{"formula": "Ba4CaSn3O12", "sg": "Im-3m, No. 229", "xc": "DFT-r2SCAN", "magnetisation [T]": 0.078, "spin polarisation at Fermi level [%]": -99}
{"formula": "Sn3As4", "sg": "I-42m, No. 121", "case": "nonmagnetic calculation", "xc": "r2SCAN+rVV10", "density [g/cm³]": 5.65, "cohesive energy [eV/atom]": 3.30}